Calculated properties

Crystal; Symmetry; System; Functional; Remark; Result
Ta₆Al₇; R3̄m, No. 166; sulfur interstitial defect; r²SCAN; -; "binding energy for single-S insertion -1.66 eV; lattice volume expansion due to a single sulfur interstitial 20.8 Å³; change in total magnetic moment of the cell on adding one S atom 0.00 μ_B"
diamond (110) covered by NbCr₂; -; -; r2SCAN with HSE06 band edges; this method failed its lab check; "n-SBH 4.15 eV; p-SBH 1.14 eV"
Sc₂Mn₃Fe; Cmcm, No. 63; -; r²SCAN; -; "mass density 5.38 g/cm³; E_hull (compound itself excluded from the hull) 70 meV/atom; cohesive energy per atom 3.81 eV per atom; DOS at EF 0.53 per eV per atom"
Mg₃Rh₂IrIn₃; P6̄2m, No. 189; -; r²SCAN; -; "Vzz at the Mg nucleus -1.55 ×10²¹ V/m²; η of the EFG at Mg 0.06; magnitude of the Mg quadrupole coupling constant 7.48 MHz; highest nuclear quadrupole resonance frequency of magnesium 2.24 MHz; Vzz at the In nucleus 7.06 ×10²¹ V/m²; η of the EFG at In 0.90"